We ran r2SCAN on Au2GaSi2 (Pmm2) and found that its magnetic moment is 0.0 μB/atom.

When LaP₅ (#11) is calculated with HSE06+SOC, the undoped conductivity over relaxation time (best conducting, 300 K) is 2.3e-05 ×10¹⁸ per Ω m s, the undoped conductivity over relaxation time (best conducting, 600 K) is 0.024 ×10¹⁸ per Ω m s, the undoped conductivity over relaxation time (best conducting, 900 K) is 0.31 ×10¹⁸ per Ω m s, the undoped conductivity over relaxation time (second, 300 K) is 1.4e-05 ×10¹⁸ per Ω m s, the undoped conductivity over relaxation time (second, 600 K) is 0.016 ×10¹⁸ per Ω m s and the undoped conductivity over relaxation time (second, 900 K) is 0.23 ×10¹⁸ per Ω m s.

When MgBa₅ (#65) is calculated with r²SCAN+SOC, the density of states within about 0.2 eV of the Fermi level is 1.270 states/eV per atom and the energy relative to the C2/m structure is 19.85 meV/atom.

We ran r²SCAN+U on Mn₁₆CaO₃₂ (#1) and found that its largest atomic moment is 3.27 μB, its magnetisation is 0.00 T and its lead of parallel spins over the best other order is -5 meV per magnetic atom.

When ordered BeSnAs₀.₅P₁.₅ (#5) is calculated with evGW0, the computed band gap is 1.7 eV.

We ran r²SCAN+rVV10 on CsAuI2Br2 (P21/c) and found that its formation energy is -0.8 eV/atom.

When TiZr₃Mg (#12) is calculated with r2SCAN, the field gradient Vzz (Mg) is 0.97 ×10²¹ V/m², the field gradient's asymmetry (Mg) is 0.97, the quadrupole coupling size (Mg) is 4.65 MHz, the highest NQR line (Mg) is 1.24 MHz, the field gradient Vzz (Ti) is 0.88 ×10²¹ V/m² and the field gradient's asymmetry (Ti) is 0.62.

When n-type conduction in monoclinic AgO is calculated with r²SCAN+SOC (remark: The undoped crystal's own electrons and holes change the coefficient by 10 μV/K or more up to 10¹⁹ per cm³ at 300 K, up to 10²⁰ at 600 K and up to 10²¹ at 900 K, and the second set's often at heavier doping and lower temperature too. Those values hang on the gap, and on giving electrons and holes the same relaxation time. r2SCAN usually makes a gap too narrow. HSE06 gives these bands a gap of 0.84 eV), the Seebeck coefficient at 300 K (doping 1e+18 per cm³) is -200 μV/K, the Seebeck coefficient at 300 K (doping 1e+19 per cm³) is -328 μV/K, the Seebeck coefficient at 300 K (doping 1e+20 per cm³) is -210 μV/K and the Seebeck coefficient at 300 K (doping 1e+21 per cm³) is -70 μV/K.